First-principles data

Task: estimate the GFN1-xTB (tight binding) result for SiSn [Cm].
Answer: volume of the conventional unit cell 297.6 Å³, number of atoms in the cell 16 and volume per atom 18.60 Å³

Q: What does r2SCAN+D3(BJ) give for TaPt2Se3Te3 [P3m1]?
A: The volume of the unit cell is 218.0 Å³ and the number of formula units Z is 1.

Task: estimate the rSCAN result for Mg2ZnCdS3Se [Amm2].
Answer: conventional cell volume (16 atoms) 371.9 Å³

Q: What does LDA give for Ru5Ir [P-6m2]?
A: The unit cell volume is 79.63 Å³ and the number of atoms in the cell is 6.

Q: What does r²SCAN give for Ti2Pt6B [Fm-3m]?
A: The conventional cell volume is 531.0 Å³ and the number of formula units Z is 4.

Q: What does GGA-PBE give for RaTe [Fm-3m]?
A: The unit cell volume (8 atoms) is 383.8 Å³ and the volume per atom is 47.97 Å³.

Q: What does r²SCAN give for Rb3Pu2O7 [I4/mmm]?
A: The unit cell volume is 417.1 Å³ and the number of formula units Z is 2.

Q: What does r2SCAN+D4 give for Sb [Pm-3m]?
A: The volume of the unit cell (1 atom) is 28.97 Å³.